P-4m2 Ga2AsP(100) [zincblende (110)] on I-42m Zr3GeO8(101) was studied in r2SCAN+rVV10 with HSE06 band edges, where its valence band offset ΔEv (positive if lower in Zr3GeO8) equals 2.68 eV and its conduction band offset ΔEc (positive if lower in Zr3GeO8) equals -1.27 eV. Co3Ni (P-6m2) was studied in DFT (r2SCAN), where its Co 3d partial density of states at the Fermi level per eV per Co atom equals 0.64 and its Ni 3d partial density of states at the Fermi level per eV per Ni atom equals 0.65.